Simulation summary

zircon-type hafnium silicate, H in an interstitial position neighboring Al incorporated on the Si sublattice; HSE06; defect magnetic moment μ in the q = +1 state 1 Bohr magnetons; defect magnetic moment μ in the q = 0 state 0 Bohr magnetons; defect magnetic moment μ in the q = -2 state 0 Bohr magnetons
β-Ga2O3 (C2/m), S on O's site next to interstitial Li; HSE06; defect magnetic moment μ in the q = +3 state 0 Bohr magnetons; defect magnetic moment μ in the q = +1 state 0 Bohr magnetons
α-quartz silica, S incorporated on the O sublattice neighboring C incorporated on the O sublattice; HSE06 (remark: the host may rearrange around C_O–S_O(+2)); defect magnetic moment μ in the q = +2 state 0 Bohr magnetons
zinc blende gallium arsenide (#216), Si incorporated on the Ga sublattice neighboring Be incorporated on the Ga sublattice; HSE06; defect magnetic moment μ in the q = 0 state 0 Bohr magnetons
wurtzite GaN (P63mc), C on Ga's site next to Si on Ga's site; HSE06; defect magnetic moment μ in the q = +2 state 0 Bohr magnetons; defect magnetic moment μ in the q = +1 state 1 Bohr magnetons
wurtzite aluminum nitride, O incorporated on the N sublattice neighboring Li incorporated on the Al sublattice; HSE06; defect magnetic moment μ in the q = 0 state 1 Bohr magnetons; defect magnetic moment μ in the q = -1 state 0 Bohr magnetons
monoclinic hafnia (#14), Li in an interstitial position neighboring N incorporated on the O sublattice; HSE06 (remark: some electrons of N_O–Li_i(-2) may be the host's own); defect magnetic moment μ in the q = -2 state 0 Bohr magnetons
β-Si3N4 (P63/m), Al on Si's site next to B on Si's site; HSE06 (remark: the host may rearrange around Al_Si–B_Si(+1)); defect magnetic moment μ in the q = +1 state 1 Bohr magnetons
α-aluminum oxide, Cu in an interstitial position neighboring Mg incorporated on the Al sublattice; HSE06 (remark: the host may rearrange around Mg_Al–Cu_i(-2); Mg_Al–Cu_i can rearrange into a lower defect); defect magnetic moment μ in the q = -2 state 0 Bohr magnetons
wurtzite beryllium oxide (#186), H in an interstitial position neighboring H in an interstitial position; HSE06; defect magnetic moment μ in the q = +2 state 0 Bohr magnetons; defect magnetic moment μ in the q = 0 state 0 Bohr magnetons; defect magnetic moment μ in the q = -2 state 0 Bohr magnetons
2H-tungsten disulfide, O incorporated on the S sublattice neighboring C incorporated on the S sublattice; HSE06 (remark: C_S–O_S(-1) has its parts in two layers); defect magnetic moment μ in the q = -1 state 1 Bohr magnetons
Cu2O (copper(I) oxide) (#224), vacant O site; HSE06; defect magnetic moment μ in the q = 0 state 0 Bohr magnetons
cubic cerium dioxide, Sc incorporated on the Ce sublattice; HSE06; defect magnetic moment μ in the q = -1 state 0 Bohr magnetons
4H-silicon carbide, F in an interstitial position neighboring a Si antisite on the C site; HSE06; defect magnetic moment μ in the q = +3 state 0 Bohr magnetons; defect magnetic moment μ in the q = +1 state 0 Bohr magnetons; defect magnetic moment μ in the q = -1 state 0 Bohr magnetons